{"compound": "K₃NpO₄", "space_group": "P2/c, monoclinic", "method": "r2SCAN shifted to the HSE06 gap", "n(0)": 1.79, "ion-clamped dielectric constant": 3.21, "n at 589 nm": 1.83, "optical birefringence (λ → ∞)": 0.129, "birefringence value (Δn) at λ = 589 nm": 0.149, "Abbe number V_d": 23}
{"compound": "YbNi4Zn", "space_group": "F-43m", "method": "DFT-HSE06", "remark": "doubtful", "electronic density of states near the Fermi level (within about 0.2 eV) [states/eV per atom]": 0.456, "DOS spin polarization near E_F [%]": -59.23}
{"compound": "MnPd₅Pt₂", "space_group": "Pbam, orthorhombic", "method": "DFT-r2SCAN", "heat of formation [eV per atom]": -0.2}
{"compound": "C₂H₈N₁₀", "space_group": "P2₁/c, monoclinic", "method": "r2SCAN+rVV10", "n-type DOS effective mass [m_0]": 5.5, "N_c at 300 K [per cm³]": 3.2e+20, "energy separation between the two lowest conduction bands [eV]": 0.00, "effective mass (holes) [m_0]": 6.8, "hole DOS mass m_dh [m_0]": 7.2, "valence-band effective DOS at 300 K [per cm³]": 4.9e+20}
{"compound": "LaRu₂As₂", "space_group": "I4/mmm, tetragonal", "method": "DFT-r2SCAN", "remark": "metallic, and in good metals electrons carry most of the heat", "electronic heat conductivity λ_e at 300 K by the Wiedemann–Franz–Lorenz law [W m⁻¹ K⁻¹]": 8.5, "Pugh's ratio B/G": 1.96, "v_l [km s⁻¹]": 4.65, "shear-wave speed c_s [km s⁻¹]": 2.56, "average elastic wave velocity v_m [km s⁻¹]": 2.86, "Debye temperature (Θ_D) [K]": 318, "κ_L,min [W m⁻¹ K⁻¹]": 0.76}
{"compound": "LaNiZn₂", "space_group": "Cmcm, orthorhombic", "method": "DFT-r2SCAN", "mean atomic volume [A^3/atom]": 18}
{"compound": "La₄AsPBr₄", "space_group": "C2/m, monoclinic", "method": "HSE06+D3(BJ)", "mean atomic volume [A^3/atom]": 30}
{"compound": "LiLa(CN₂)₂", "space_group": "P2₁/m, monoclinic", "method": "r2SCAN+rVV10", "crystal density [g/cm^3]": 3.71, "energy above the lowest-energy combination of other phases [meV per atom]": -13, "E_coh [eV per atom]": 5.97}
{"compound": "Ca₂Rh₄GaAs₃", "space_group": "P4̄m2, tetragonal", "method": "DFT-r2SCAN", "small-sphere absorption in water over the 400–700 nm range [μm²/μm³]": 24, "small-sphere absorption in water over the 700–1350 nm range [μm²/μm³]": 5.6}
{"compound": "La₃Cu₂AmO₈", "space_group": "P4mm, tetragonal", "method": "r2SCAN+U", "theoretical electronic band gap [eV]": 0.0}
{"compound": "Al₃Sc (111) on top of β-gallia-type Al₂O₃ (100)", "method": "r2SCAN+rVV10", "remark": "this method failed a lab check: a work of adhesion's change between two substrates", "work of separation [J/m2]": 0.44, "metal–substrate work of adhesion W_a (not exceeding 2σ_metal) [J/m2]": 0.44, "equilibrium wetting angle θ_eq [degrees]": 135}
{"compound": "HfCoNiSi3", "space_group": "R3m", "system": "+0.5% biaxial strain in the (0001) plane", "method": "DFT-r2SCAN", "unit-cell edge length a [Å]": 3.881, "lattice parameter c [Å]": 19.95, "crystal density [g/cm^3]": 7.281, "mean distance to the closest neighbouring atom [Å]": 2.348, "min. Co–1NN distance [Å]": 2.331, "longest Co–neighbour distance in the first coordination sphere [Å]": 2.538}
{"compound": "Ti₄Ru₄C₃N", "space_group": "I4mm, tetragonal", "method": "BEEF-vdW", "heat of formation [eV per atom]": -0.6}
{"compound": "La₃In₄", "space_group": "Cmcm, orthorhombic", "method": "DFT-r2SCAN", "width of the hyperbolic region [eV]": 0.00, "mean interband ε″ (800–2500 nm)": 35}
{"compound": "monolayer MoTe2 on NiSi2(110)", "method": "r2SCAN+rVV10", "unrelaxed work of adhesion [J/m2]": 0.397, "height of the monolayer above the substrate surface [Å]": 3.41, "WF of the contact [eV]": 4.837, "shift of the vacuum level caused by the 2D overlayer [eV]": -0.332}
{"compound": "AgGaTe₂", "space_group": "P4̄m2, tetragonal", "method": "HSE06 + spin-orbit coupling", "relaxation-time-normalized electrical conductivity of the undoped crystal at 300 K [×10¹⁸ per Ω m s]": 0.0012, "relaxation-time-normalized electrical conductivity of the undoped crystal at 600 K [×10¹⁸ per Ω m s]": 0.081, "relaxation-time-normalized electrical conductivity of the undoped crystal at 900 K [×10¹⁸ per Ω m s]": 0.48}